Q: What does a learned potential, on a structure that the potential relaxed and DFT didn't give for LaMo3O6 (P-1)?
A: The V_MLIP (MLIP-relaxed geometry, not DFT-relaxed) is 12.77 Å³ per atom, the formation energy from a machine-learning potential on its own relaxed structure without DFT relaxation is -2.377 eV/atom and the ΔE_MLIP vs. competing phases (MLIP-relaxed, not DFT-relaxed) is -25 meV/atom.

Task: estimate the a learned potential, on a structure that the potential relaxed and DFT didn't result for triclinic LaLuBi7Fe7B16O48 (No. 2).
Answer: V_MLIP (MLIP-relaxed geometry, not DFT-relaxed) 10.87 Å³ per atom, formation energy from a machine-learning potential on its own relaxed structure without DFT relaxation -2.250 eV/atom and ΔE_MLIP vs. competing phases (MLIP-relaxed, not DFT-relaxed) 46 meV/atom